First-principles data

Within DFT (LDA), Sc4NbGe3 (211) (I4/mcm) is found to have a surface energy of 1.70 J/m2.

Within DFT-r2SCAN, hexagonal pentatitanium trisilicide (0001) (top layer a half-occupied layer of Ti, then Ti3Si3) is found to have a surface energy of 2.20 J/m2.

Co5Ni2Pt5 (12-1) (P-1) was studied in DFT-r2SCAN, where its surface energy equals 1.86 J/m2.

Pd5Au (010) (Cmmm) was studied in r2SCAN+rVV10, where its surface energy equals 1.96 J/m2.